Computed values

Ti2N (P-31m, trigonal) by r²SCAN+D3(BJ) → conventional cell volume 107.9 Å³, number of atoms in the cell 9
Y6MnTe2 (P-62m) by r²SCAN+rVV10 → conventional cell volume (Z = 1) 247.3 Å³, volume per atom 27.48 Å³
Sc2YN3 (P-3m1, trigonal) by r²SCAN → conventional cell volume 74.70 Å³, number of atoms in the cell 6, volume per atom 12.45 Å³
ThGaN (Cmcm, orthorhombic) by r²SCAN+rVV10 → conventional cell volume (Z = 4) 246.8 Å³
SnCuO2 (P4/nmm, tetragonal) by LDA → conventional cell volume (Z = 2) 110.6 Å³
HgCaO2 (R-3m, rhombohedral) by PBEsol → conventional cell volume (hexagonal axes, 12 atoms) 204.2 Å³, volume per atom 17.01 Å³
Cu2Sr (Fd-3m, cubic) by optB86b-vdW → conventional cell volume 462.4 Å³, number of formula units Z 8, volume per atom 19.27 Å³
AlScY6N8 (R-3m, rhombohedral) by PET-OMAD-S (machine-learned potential) → conventional cell volume (hexagonal axes) 630.2 Å³, number of atoms in the cell 48, volume per atom 13.13 Å³
CrMg2SO8 (Amm2, orthorhombic) by AM05 → conventional cell volume (24 atoms) 285.5 Å³
PdSeBr (C2/m, monoclinic) by rev-vdW-DF2 → conventional cell volume (12 atoms) 289.7 Å³
BaLa2Ag2In2 (R-3m) by r²SCAN → conventional cell volume (hexagonal axes) 657.3 Å³, number of formula units Z 3, volume per atom 31.30 Å³
VHfN2 (P-6m2, hexagonal) by SevenNet-0 (machine-learned potential) → conventional cell volume 40.98 Å³, number of atoms in the cell 4
Fe4TaHf5 (P4/mmm, tetragonal) by r²SCAN → conventional cell volume 162.0 Å³, number of atoms in the cell 10
Zn2Ag5 (P-1, triclinic) by PET-OMat-S (machine-learned potential) → conventional cell volume (Z = 1) 118.9 Å³, volume per atom 16.98 Å³
AlW4Ge (I422, tetragonal) by r²SCAN+SOC → conventional cell volume (12 atoms) 182.4 Å³
InZr3N (Pm-3m, cubic) by r²SCAN → conventional cell volume 91.65 Å³, number of atoms in the cell 5, volume per atom 18.33 Å³